Computed values

We ran r2SCAN on TaWO4 in I41md and found that its volume of the conventional unit cell (Z = 4) is 274.3 Å³.

We ran optB88-vdW on Ca2AsP5 in Cm and found that its volume of the conventional unit cell is 335.8 Å³ and its number of atoms in the cell is 16.

When sulvanite-type Cu₃TaS₄ is calculated with MACE-MPA-0 (machine-learned potential), the volume of the conventional unit cell is 171.3 Å³ and the number of formula units Z is 1.

When As₂PoTe₂ in P2₁/c, no. 14 is calculated with r2SCAN+rVV10, the volume of the conventional unit cell (20 atoms) is 627.6 Å³.

We ran PET-OMat-S (machine-learned potential) on GeSe2 in Pbcn and found that its volume of the conventional unit cell is 301.6 Å³ and its number of atoms in the cell is 12.

We ran r2SCAN on CoB₂O₄ in C2/c, no. 15 (remark: not the ground state) and found that its volume of the conventional unit cell is 215.7 Å³, its number of atoms in the cell is 28 and its volume per atom is 7.702 Å³.

When intermetallic Ca₂MgGa₂ in C2/m, no. 12 is calculated with r2SCAN, the volume of the conventional unit cell is 506.2 Å³, the number of atoms in the cell is 20 and the volume per atom is 25.31 Å³.

When BaSnSb₂O₈ in C2/m, no. 12 is calculated with PBEsol, the volume of the conventional unit cell (Z = 2) is 392.0 Å³ and the volume per atom is 16.34 Å³.

We ran PET-OMat-S (machine-learned potential) on intermetallic Fe₃Pt in Pmmn, no. 59 and found that its volume of the conventional unit cell is 92.42 Å³ and its number of formula units Z is 2.

We ran r2SCAN+rVV10 on C₁₂H₁₆CoN₆O₂S₂ in P1̄, no. 2 and found that its volume of the conventional unit cell (Z = 1) is 403.3 Å³.

We ran rigid-ion Morse (force field) on zirconium titanium oxide (ZrTi₃O₈) in P4̄m2, no. 115 and found that its volume of the conventional unit cell (12 atoms) is 146.6 Å³ and its volume per atom is 12.22 Å³.

When LuB12 in Fm-3m is calculated with PET-OMat-S (machine-learned potential), the volume of the conventional unit cell is 413.9 Å³ and the number of atoms in the cell is 52.

We ran rev-vdW-DF2 on TaMo₂S₃Se₃ in Cm, no. 8 and found that its volume of the conventional unit cell is 351.0 Å³ and its number of formula units Z is 2.

We ran HSE06 on intermetallic Ti₂V₃Fe in R3̄m, no. 166 and found that its volume of the conventional unit cell (hexagonal axes, Z = 3) is 248.8 Å³.

We ran r2SCAN on K₃Sm(PO₄)₂ in P2₁/m, no. 11 and found that its volume of the conventional unit cell is 395.6 Å³ and its number of formula units Z is 2.

We ran PET-OMat-S (machine-learned potential) on hafnium zirconium oxide (HfZrO₄) in R3̄m, no. 166 and found that its volume of the conventional unit cell (hexagonal axes, 18 atoms) is 198.3 Å³.

When yttrium boride (Y₃B) in Cmcm, no. 63 is calculated with r2SCAN, the volume of the conventional unit cell (160 atoms) is 4125 Å³ and the volume per atom is 25.78 Å³.

We ran optB88-vdW on intermetallic MgPt₂In in I4/mmm, no. 139 and found that its volume of the conventional unit cell is 136.3 Å³ and its number of formula units Z is 2.

We ran PET-OMAD-S (machine-learned potential) on indium gallium nitride (In₂GaN₃) in I4̄m2, no. 119 and found that its volume of the conventional unit cell is 168.6 Å³ and its number of atoms in the cell is 12.

We ran PBEsol+D3(BJ) on sodium beryllium arsenide (NaBeAs) in P6̄m2, no. 187 and found that its volume of the conventional unit cell is 53.84 Å³ and its number of atoms in the cell is 3.

When AlOF in Pnma, no. 62 is calculated with PBE, the volume of the conventional unit cell (12 atoms) is 125.4 Å³.

We ran PBEsol on MoPt2Co in Cmcm and found that its volume of the conventional unit cell is 220.5 Å³, its number of atoms in the cell is 16 and its volume per atom is 13.78 Å³.

We ran optPBE-vdW on Sn₄S₆TeSe in P3m1, no. 156 and found that its volume of the conventional unit cell is 313.1 Å³ and its number of formula units Z is 1.

When aluminum tin oxide (Al₄SnO₈) in C2/m, no. 12 is calculated with SevenNet-0 (machine-learned potential), the volume of the conventional unit cell (26 atoms) is 282.9 Å³.

When intermetallic MnTiNbAu in P4mm, no. 99 is calculated with HSE06, the volume of the conventional unit cell (Z = 1) is 67.63 Å³.

We ran r2SCAN on intermetallic LuThPd₂ in Pmc2₁, no. 26 and found that its volume of the conventional unit cell is 181.4 Å³ and its number of atoms in the cell is 8.

When (H₃O)Br·H₂O in P1, no. 1 is calculated with optB86b-vdW, the volume of the conventional unit cell (8 atoms) is 95.76 Å³.

When InBNP in R3m, no. 160 is calculated with WC, the volume of the conventional unit cell (hexagonal axes, 12 atoms) is 164.6 Å³ and the volume per atom is 13.71 Å³.

We ran r2SCAN+D3(BJ)-ATM on hafnium platinum selenide (Hf₃PtSe₈) in C2/m, no. 12 and found that its volume of the conventional unit cell is 595.5 Å³ and its number of atoms in the cell is 24.

We ran MACE-MPA-0 (machine-learned potential) on high-temperature hexagonal BaAl₂O₄ and found that its volume of the conventional unit cell is 216.7 Å³ and its number of formula units Z is 2.

We ran PBEsol on intermetallic NiAu₃InBi in P3m1, no. 156 (remark: doubtful: it relaxed to a cell whose proportions differ from the given one's by over 8%) and found that its volume of the conventional unit cell (6 atoms) is 115.7 Å³ and its volume per atom is 19.29 Å³.

We ran PET-OMAD-S (machine-learned potential) on β-SrCN₂ and found that its volume of the conventional unit cell (hexagonal axes, Z = 3) is 202.1 Å³.